DFT results

Crystal  Symmetry  Case  Method  Remark  Result
GaSrGeH  P3m1, #156  (0001) in-plane biaxial strain of +1.5%, no out-of-plane cell relaxation  HSE06@PBE  -  calculated band-gap energy 0.84 eV
LiF  Fm-3m, #225  at 6 GPa  GLLB-SC  doubtful  hole conductivity effective mass (directional harmonic mean) 2.718 m₀
MnKH2F6  P-1, #2  -  r2SCAN+rVV10  -  atomic volume 12.3 Å³/atom
AmCsCl3  P4/mbm, #127  -  time-dependent LDA  -  position of the main maximum of −Im(1/ε) in TD-DFT 22.7 eV